First-principles data

Calculations on CrMoCN in P-3m1 with r²SCAN yield a unit cell volume of 72.96 Å³ and a number of atoms in the cell of 8.
Calculations on KBr₂F in P6̄m2 with r²SCAN yield a volume of the conventional unit cell (4 atoms) of 126.2 Å³.
Calculations on Ag2H in P-3m1 with GGA-PBEsol yield a unit cell volume (3 atoms) of 36.19 Å³.
With GFN1-xTB (tight binding), we obtain for Ga₇NP₆ in I4̄m2 a unit-cell volume (Z = 2) of 589.4 Å³.
With r²SCAN, we obtain for K₂SeF₆ in P3̄m1 a unit cell volume of 134.3 Å³ and a number of atoms in the cell of 9.
Calculations on Pt4Si in P4/nmm with GGA-PBEsol yield a unit cell volume (10 atoms) of 151.8 Å³.
Calculations on the bismuth scandium aluminum oxide Bi₂ScAlO₆ in C2/m with GGA-PBEsol yield a volume of the conventional unit cell of 248.2 Å³, a number of formula units Z of 2 and a volume per atom of 12.41 Å³.
Calculations on CdZn₃Se₂STe in Cm with r²SCAN yield a cell volume V (16 atoms) of 396.3 Å³ and a volume per atom of 24.77 Å³.
With rev-vdW-DF2, we obtain for the titanium selenide TiSe₃ in P2₁/m a unit-cell volume of 170.5 Å³ and a number of atoms in the cell of 8.
Calculations on SrPtO3 in P6322 with MACE-MPA-0 (machine-learned potential) yield a volume of the conventional unit cell (10 atoms) of 157.8 Å³ and a volume per atom of 15.78 Å³.
Calculations on the zirconium copper arsenide Zr₂CuAs₂ in P6₃/mmc with PET-MAD-S 1.6 (machine-learned potential) yield a unit-cell volume of 179.9 Å³ and a number of formula units Z of 2.
With r²SCAN+U+rVV10, we obtain for the silver magnesium oxide Ag₂MgO₄ in I4₁/amd a cell volume (Z = 4) of 367.6 Å³.
Calculations on HgZnSeTe in R3m with PET-MAD-S 1.6 (machine-learned potential) yield a unit cell volume (hexagonal axes) of 346.9 Å³ and a number of atoms in the cell of 12.
Calculations on ordered Ga₀.₅Al₀.₅N in R3̄m with LDA yield a cell volume (hexagonal axes, 12 atoms) of 104.0 Å³ and a volume per atom of 8.671 Å³.
Calculations on LaAlSn in P-6m2 with r²SCAN yield a unit-cell volume (Z = 1) of 80.40 Å³.
Calculations on the tin cadmium telluride SnCdTe₂ in R3̄m with GGA-PBE yield a unit cell volume (hexagonal axes, Z = 3) of 372.1 Å³.
With MACE-MPA-0 (machine-learned potential), we obtain for the Hf-Nb-Ga compound HfNb₂Ga₃ in P2/m a unit cell volume (6 atoms) of 103.1 Å³.
Calculations on Ca2MgRu2 in Immm with HSE06 yield a cell volume V of 218.8 Å³, a number of formula units Z of 2 and a volume per atom of 21.88 Å³.
Calculations on β-KrF₂ in P4₂/mnm with rVV10 yield a cell volume of 118.4 Å³, a number of formula units Z of 2 and a volume per atom of 19.73 Å³.
Calculations on the indium zirconium fluoride InZrF₆ in Fm3̄m with r²SCAN yield a cell volume of 645.4 Å³, a number of atoms in the cell of 32 and a volume per atom of 20.17 Å³.
With GGA-PBEsol, we obtain for the niobium molybdenum lead germanide Nb₃Mo₃PbGe in R3 a cell volume V (hexagonal axes, 24 atoms) of 399.7 Å³.
Calculations on the Lu-Pd-Cd compound Lu₄PdCd in F4̄3m with SevenNet-0 (machine-learned potential) yield a volume of the unit cell of 2417 Å³, a number of formula units Z of 16 and a volume per atom of 25.18 Å³.
Calculations on Ag₂HgSiTe₂Se₂ in C2 with r²SCAN+rVV10 yield a volume of the unit cell (16 atoms) of 441.9 Å³.
With r²SCAN, we obtain for Mo3MnRu2 in P4/mmm a unit cell volume of 87.91 Å³ and a number of formula units Z of 1.